optB88-vdW predicts that EuIr2Si2 in #139 has a magnetic moment of 6.77 μB/formula unit.

DFT (PBEsol) gives CoPd4Al5 in #123 a magnetic moment of 0.45 μB/formula unit.

r2SCAN+U gives Mg2V3O8 in #12 a magnetic moment of 0.00 μB/formula unit.

DFT (r2SCAN) predicts that Ru8Co in #139 has a magnetic moment of 8.66 μB/formula unit.

HSE06+D3 gives BaMn2As2 in #139 (remark: in its own antiferromagnetic order) a magnetic moment of 0.00 μB/formula unit.

DFT (r2SCAN) predicts that LaPr15I16O80 in C2 (remark: 4f moments left out) has a magnetic moment of 0.00 μB/formula unit.

r2SCAN+U+rVV10 gives WCl3 in Pm-3m a magnetic moment of 0.00 μB/formula unit.

DFT (r2SCAN) predicts that ThSbF in #129 has a magnetic moment of 0.00 μB/formula unit.